Q: What does HSE06 with spin–orbit coupling give for tetradymite-type Sb2Te2Se (space group R-3m)?
A: The undoped conductivity over relaxation time (600 K) is 0.43 ×10¹⁸ per Ω m s and the undoped conductivity over relaxation time (900 K) is 1.3 ×10¹⁸ per Ω m s.

Task: estimate the HSE06 hybrid DFT result for P on Si's site in Ag2CdSiTe4 (space group I-42m).
Answer: transition level above valence band (+1/0) 0.64 eV, transition level below conduction band (+1/0) 0.47 eV, transition level above valence band (0/-1) 1.02 eV and transition level below conduction band (0/-1) 0.09 eV

Q: What does RPA+ on HSE06's orbitals give for Cr migration by the interstitial mechanism in SiO2 (α-quartz, charge +2, unpaired electrons: 4) (remark: this method missed its lab check)?
A: The migration barrier (along [0 0 1]) is 0.45 eV.

Q: What does PET-OMAD-S (machine-learned potential) give for indium scandium nitride (InSc$_3$N$_4$) (space group R3m)?
A: The elastic constant C44 is 38.84 GPa, the Poisson's ratio (Hill average) is 0.350, the longitudinal speed of sound in a polycrystal is 6.790 km/s, the transverse speed of sound in a polycrystal is 3.259 km/s and the elastic Debye temperature is 447.5 K.

Task: estimate the SCAN+rVV10 result for half-Heusler lithium zinc arsenide (ε_[110] = +1%, uniaxial).
Answer: computed smallest direct gap 1.083 eV
When unstrained LiZnAs (F-43m) is measured, the band gap is 1.51 eV.

Q: What does r2SCAN with HSE06 band edges give for a Si-for-Al substitution ($\mathrm{Si_{Al}}$) in aluminium vanadate (space group C2/m) (under the most favorable growth conditions for the defect) (remark: further charges may be stable)?
A: The formation energy with Fermi level at valence band top (charge +1) is -1.99 eV and the formation energy with Fermi level at valence band top (charge 0) is 1.02 eV.

Task: estimate the TASK result for the Ti-Ta compound Ti$_3$Ta (space group Pmmn).
Answer: density of states within about 0.4 eV of the Fermi level 1.103 states/eV per atom

Task: estimate the r2SCAN+U result for NiGe2O5 (space group R3).
Answer: largest atomic moment 1.70 μB, magnetisation 0.00 T and lead of parallel spins over the best other order -11 meV per magnetic atom

Q: What does MACE-MPA-0 (machine-learned potential) give for ScPbIO$_6$ (space group P312) (at the lattice parameters of GaPbIO$_6$)?
A: The shear modulus (Hill average) is 39.29 GPa, the Young's modulus (Hill average) is 105.3 GPa, the elastic constant C11 is 181.9 GPa, the elastic constant C12 is 111.2 GPa, the elastic constant C13 is 68.89 GPa and the elastic constant C33 is 148.6 GPa.

Q: What does r2SCAN meta-GGA give for pirquitasite (silver zinc tin sulfide) (space group I-4)?
A: The static dielectric constant is 9.6.

Task: estimate the r2SCAN+rVV10 result for tantalum sulfide (Ta$_3$S$_2$) (space group Aem2).
Answer: width of the hyperbolic range of photon energy 0.00 eV, chroma C* 3, lightness L* 76, redness a* 1, yellowness b* 3 and share of sunlight that a flat surface absorbs 51 %

Q: What does r2SCAN and r2SCAN+rVV10 give for C10H10LiNO3 (space group C2, No. 5)?
A: The electronic permittivity is 2.90, the ionic permittivity is 0.83, the refractive index is 1.70, the birefringence is 0.235, the reflectance below the gap is 0.068 and the electronic polarisability is 21.0 Å³ per formula unit.